First-principles data

Crystal; Space group; Theory; Result
W2MoO9; Cmmm, No. 65; DFT (PBE); "cell volume 368.2 Å³; number of atoms in the cell 24"
Li2BaCdAs2; P3m1; DFT (r2SCAN); "conventional cell volume 137.6 Å³; number of atoms in the cell 6; volume per atom 22.93 Å³"
SrAgSn; P63/mmc, No. 194; r2SCAN+rVV10; unit-cell volume (Z = 2) 168.7 Å³
CeNi2Al3; P6/mmm, No. 191; DFT-LDA; "cell volume 92.16 Å³; number of atoms in the cell 6"
Zr2FeSi2; C2/m; DFT (r2SCAN); unit-cell volume (Z = 4) 319.8 Å³
BiRuO3; R3c, No. 161; PET-OMAD-S (machine-learned potential); "unit-cell volume (hexagonal axes, 30 atoms) 352.7 Å³; volume per atom 11.76 Å³"
Ta3Ir4Ag; P4/mmm, No. 123; DFT (PBEsol); "cell volume V 125.4 Å³; number of atoms in the cell 8"
HfTi2VO8; P2, No. 3; DFT-LDA; "volume of the unit cell 137.7 Å³; number of atoms in the cell 12"